Calculated properties

Task: estimate the DFT-r2SCAN result for the (10-10) surface plane of trigonal Ti₆O [P-31m, no. 162] (terminated by 2 Ti, with Ti₂O beneath).
Answer: change in distance of the outermost Ti atoms from the slab midplane on relaxation -0.12 Å

Task: estimate the DFT-r2SCAN result for the (001) surface plane of orthorhombic ZrSrO₃ [Pnma, no. 62] (terminated by 2 O, with O beneath).
Answer: change in distance of the outermost O atoms from the slab midplane on relaxation -0.33 Å

Task: estimate the DFT-r2SCAN result for the (10-14) surface of NaInS2 [R-3m] (ending in S over NaIn).
Answer: change in distance of the outermost S atoms from the slab midplane on relaxation 0.09 Å

Q: What does DFT-r2SCAN give for the (100) surface plane of orthorhombic AlFeSi₂ [Cmcm, no. 63] (AlFeSi2-terminated, with AlFeSi2 beneath)?
A: The change in distance of the outermost Al atoms from the slab midplane on relaxation is -0.07 Å, the change in distance of the outermost Fe atoms from the slab midplane on relaxation is -0.10 Å and the change in distance of the outermost Si atoms from the slab midplane on relaxation is -0.03 Å.